Simulation summary

r²SCAN+rVV10 gives C10H10Br2O2 in Cc a hull distance of 245 meV atom⁻¹, a cohesion energy of 4.70 eV/atom and a ρ of 2.07 g/cm^3.

r2SCAN meta-GGA predicts that BiCuNiSe3 in P2_12_12_1 has a hull distance of 27 meV atom⁻¹, a cohesion energy of 3.38 eV/atom, a ρ of 7.22 g/cm^3 and a heat of formation with spin-orbit effects included of -0.278 eV/atom.

r2SCAN meta-GGA gives Li2CoSnS4 in Pc a hull distance of 0.0 meV atom⁻¹, a cohesion energy of 3.79 eV/atom, a ρ of 3.13 g/cm^3 and a heat of formation with spin-orbit effects included of -0.918 eV/atom. As measured, Li2CoSnS4 (Pc) has a density of 3.139 g/cm³ (monoclinic, calculated from X-ray cell).

r2SCAN meta-GGA predicts that Ru2OF5 in P3_121 has a hull distance of 0.0 meV atom⁻¹, a cohesion energy of 4.27 eV/atom and a ρ of 5.38 g/cm^3.

r2SCAN meta-GGA predicts that BaMn2O4(O2)2 in Fddd has a hull distance of 161 meV atom⁻¹, a cohesion energy of 4.43 eV/atom and a ρ of 4.22 g/cm^3. In experiments on it, the density is 3.77 g/cm³.

r2SCAN meta-GGA gives Ra(OH)2·H2O in P2_1/m a hull distance of 0.0 meV atom⁻¹, a cohesion energy of 3.99 eV/atom, a ρ of 5.06 g/cm^3 and a heat of formation with spin-orbit effects included of -1.575 eV/atom.

r²SCAN+rVV10 gives Rb3Bi5Cu2S10 in Pnnm a hull distance of 1 meV atom⁻¹, a cohesion energy of 3.43 eV/atom, a ρ of 5.56 g/cm^3 and a heat of formation with spin-orbit effects included of -0.633 eV/atom.

r2SCAN meta-GGA predicts that Sr2NbN3 in Cmc21 has a hull distance of 0.0 meV atom⁻¹, a cohesion energy of 5.35 eV/atom and a ρ of 4.57 g/cm^3.

r²SCAN+rVV10 gives ordered Cs0.75Rb0.25O2 in I-42m a hull distance of 58 meV atom⁻¹, a cohesion energy of 3.12 eV/atom and a ρ of 3.66 g/cm^3.

r²SCAN+U gives LiMnTiO4 in C2/c a hull distance of 27 meV atom⁻¹ and a ρ of 3.89 g/cm^3.

r²SCAN+U predicts that Ba2CuAmO6 in I4/m has a hull distance of 0.0 meV atom⁻¹, a ρ of 7.73 g/cm^3 and a heat of formation with spin-orbit effects included of -2.516 eV/atom.

r²SCAN+rVV10 gives RbNpS2 in P6_3/mmc a hull distance of 0.0 meV atom⁻¹, a cohesion energy of 4.90 eV/atom, a ρ of 5.61 g/cm^3 and a heat of formation with spin-orbit effects included of -1.874 eV/atom.

r²SCAN+U+rVV10 predicts that ZrVI6 in P-31m has a hull distance of 3 meV atom⁻¹, a ρ of 4.97 g/cm^3 and a heat of formation with spin-orbit effects included of -0.933 eV/atom.

r²SCAN+rVV10 predicts that Ag2CdIBr3 in P1 has a hull distance of 73 meV atom⁻¹, a cohesion energy of 2.52 eV/atom, a ρ of 5.20 g/cm^3 and a heat of formation with spin-orbit effects included of -0.570 eV/atom.

r2SCAN meta-GGA gives Cs3Zn2PaO6 in P-3m1 a hull distance of 4 meV atom⁻¹, a cohesion energy of 4.61 eV/atom, a ρ of 5.48 g/cm^3 and a heat of formation with spin-orbit effects included of -2.254 eV/atom.

r2SCAN meta-GGA gives K4B2O5 in C2/c a hull distance of 0.0 meV atom⁻¹, a cohesion energy of 4.97 eV/atom and a ρ of 2.56 g/cm^3.

r²SCAN+rVV10 gives C9H10NO9Sm in P-1 (remark: 4f levels left out) a hull distance of 120 meV atom⁻¹ and a ρ of 2.35 g/cm^3.

r²SCAN+rVV10 gives In2HfI4Br2 in C2/m a hull distance of 16 meV atom⁻¹, a cohesion energy of 3.25 eV/atom, a ρ of 5.46 g/cm^3 and a heat of formation with spin-orbit effects included of -0.934 eV/atom.

r2SCAN meta-GGA gives EuCuScSe2S in Cmcm a hull distance of 0.0 meV atom⁻¹, a cohesion energy of 4.76 eV/atom and a ρ of 5.92 g/cm^3.

r2SCAN meta-GGA predicts that Rb3MnSc2S6 in C2/m has a hull distance of 58 meV atom⁻¹, a cohesion energy of 4.27 eV/atom and a ρ of 3.45 g/cm^3.

r²SCAN+rVV10 predicts that Tl3AsS3 in R3m has a hull distance of 0.0 meV atom⁻¹, a cohesion energy of 3.16 eV/atom, a ρ of 7.04 g/cm^3 and a heat of formation with spin-orbit effects included of -0.335 eV/atom. As measured, it has a density of 7.1 g/cm³ (ellisite, synthetic).

r2SCAN meta-GGA predicts that CuPO3 in C2/m has a hull distance of 154 meV atom⁻¹, a cohesion energy of 4.78 eV/atom and a ρ of 3.42 g/cm^3.

r2SCAN meta-GGA predicts that KAsH2 in Pmmn has a hull distance of 1 meV atom⁻¹, a cohesion energy of 2.39 eV/atom and a ρ of 2.22 g/cm^3.

r²SCAN+rVV10 predicts that LiGeTe2 in P-1 has a hull distance of 0.0 meV atom⁻¹, a cohesion energy of 3.16 eV/atom, a ρ of 4.91 g/cm^3 and a heat of formation with spin-orbit effects included of -0.479 eV/atom. Experimentally, LiGeTe2 (triclinic) has a density of 4.9 g/cm³ (X-ray density).

r2SCAN meta-GGA predicts that La3AuO6 in P2/m has a hull distance of 0.0 meV atom⁻¹, a cohesion energy of 6.14 eV/atom, a ρ of 7.59 g/cm^3 and a heat of formation with spin-orbit effects included of -2.928 eV/atom.

r2SCAN meta-GGA predicts that Ag2HgIrF8 in P2/m has a hull distance of 12 meV atom⁻¹, a cohesion energy of 3.20 eV/atom, a ρ of 6.87 g/cm^3 and a heat of formation with spin-orbit effects included of -1.522 eV/atom.

r²SCAN+rVV10 predicts that Cd4MnTe4Se in I-4 has a hull distance of 41 meV atom⁻¹, a cohesion energy of 2.71 eV/atom, a ρ of 5.58 g/cm^3 and a heat of formation with spin-orbit effects included of -0.551 eV/atom.

r2SCAN meta-GGA gives ordered Rb0.25Na0.5Li0.25F in Cmcm a hull distance of 22 meV atom⁻¹, a cohesion energy of 3.96 eV/atom and a ρ of 3.23 g/cm^3.

r2SCAN meta-GGA predicts that CaPt4P6 in C2/c has a hull distance of 0.0 meV atom⁻¹, a cohesion energy of 5.04 eV/atom, a ρ of 8.89 g/cm^3 and a heat of formation with spin-orbit effects included of -0.922 eV/atom.

r²SCAN+U predicts that SrCrF4 in I4/mcm has a hull distance of 0.0 meV atom⁻¹ and a ρ of 4.07 g/cm^3. In the lab, SrCrF4 (I-4c2) shows a density of 4.11 g/cm³ (direct density measurement).

r²SCAN+rVV10 gives Tl3Bi3PuS8 in R-3m a hull distance of 27 meV atom⁻¹, a cohesion energy of 3.61 eV/atom, a ρ of 6.85 g/cm^3 and a heat of formation with spin-orbit effects included of -0.651 eV/atom.

r2SCAN meta-GGA predicts that SrHfF6 in P2_1/c has a hull distance of 15 meV atom⁻¹, a cohesion energy of 5.85 eV/atom, a ρ of 4.93 g/cm^3 and a heat of formation with spin-orbit effects included of -4.166 eV/atom.